First-principles data

Crystal & Space group & Method & Result \\
\hline
Sc5P2 & P-1 & r2SCAN meta-GGA & volume of the unit cell 285.3 Å³; number of atoms in the cell 14; volume per atom 20.38 Å³ \\
Mn$_2$Co$_4$GaGe (manganese cobalt gallium germanide) & R$\bar{3}$m & r2SCAN meta-GGA & unit cell volume (hexagonal axes, Z = 3) 274.8 Å³; volume per atom 11.45 Å³ \\
Mn$_4$Rh$_8$Al$_3$Si (manganese rhodium aluminum silicide) & Pm$\bar{3}$m & SevenNet-0 (machine-learned potential) & cell volume V (Z = 1) 220.0 Å³; volume per atom 13.75 Å³ \\
magnesium indium sulfide & I$\bar{4}$ & DFT (PBEsol) & unit cell volume 347.2 Å³; number of atoms in the cell 14 \\
ordered TlI$_{0.5}$Cl$_{0.5}$ & Amm2 & r2SCAN+rVV10 & volume of the conventional unit cell (8 atoms) 276.3 Å³ \\
TiTa$_4$Cr$_5$ intermetallic & P4/mmm & PET-OMat-S (machine-learned potential) & conventional cell volume (10 atoms) 147.8 Å³ \\
YPd4Ag & F-43m & MS2 & unit cell volume 411.7 Å³; number of formula units Z 4 \\
ScAgCd$_2$ intermetallic & Fm$\bar{3}$m & r2SCAN-L & cell volume (Z = 4) 320.1 Å³ \\
In3BN4 & Imm2 & r2SCAN meta-GGA & cell volume (Z = 2) 214.8 Å³ \\
C$_{10}$H$_8$Cl$_2$F$_4$Hg$_2$O$_2$ & P$\bar{1}$ & r2SCAN+rVV10 & conventional cell volume (56 atoms) 683.2 Å³ \\
Ti$_2$GaAl$_3$ intermetallic & R$\bar{3}$m & r2SCAN meta-GGA & cell volume V (hexagonal axes) 281.0 Å³; number of formula units Z 3 \\
Ga$_2$S$_4$Sb & I4/m & mBEEF & unit-cell volume 359.2 Å³; number of formula units Z 2; volume per atom 25.66 Å³ \\
AlAuCu$_3$Ga$_3$Zr$_4$ & R3m & DFT (PBEsol) & unit-cell volume (hexagonal axes, Z = 3) 651.4 Å³ \\
ordered Sc$_{0.5}$Al$_{0.5}$N & R$\bar{3}$m & DFT-LDA & cell volume V (hexagonal axes) 114.5 Å³; number of atoms in the cell 12 \\
HgZnSTe & P3m1 & Stillinger-Weber (force field) & volume of the unit cell 106.5 Å³; number of formula units Z 1 \\
AgAuNiBi & P3m1 & HISS+SOC & volume of the unit cell 77.25 Å³; number of atoms in the cell 4; volume per atom 19.31 Å³ \\
ClNaO$_2$ & C2/c & DFT (PBEsol) & unit cell volume 240.7 Å³; number of formula units Z 4 \\
Ba$_4$Se$_3$Te & R$\bar{3}$m & DFT (PBEsol) & conventional cell volume (hexagonal axes) 880.3 Å³; number of formula units Z 3 \\
MgZn$_4$CdO$_6$ (magnesium zinc cadmium oxide) & P3m1 & DFT (PBE) & unit cell volume 155.9 Å³; number of formula units Z 1; volume per atom 12.99 Å³ \\
ordered Sn$_{0.7}$Si$_{0.3}$ & R3m & DFT-LDA & cell volume (hexagonal axes) 857.1 Å³; number of atoms in the cell 30; volume per atom 28.57 Å³ \\
Sr$_2$AgAuO$_4$ (strontium silver gold oxide) & C2/m & TM & cell volume (Z = 2) 249.1 Å³; volume per atom 15.57 Å³ \\
CuGe$_3$MgN$_5$ & P2$_1$ & r2SCAN+rVV10 & unit cell volume (Z = 2) 226.2 Å³ \\
PtV$_2$Te$_6$ (platinum vanadium telluride) & C2/m & rev-vdW-DF2 & unit-cell volume (18 atoms) 444.5 Å³; volume per atom 24.70 Å³ \\
LaAuO$_2$ (lanthanum gold oxide) & P6$_3$/mmc & DFT (PBEsol) & unit-cell volume (Z = 2) 151.2 Å³ \\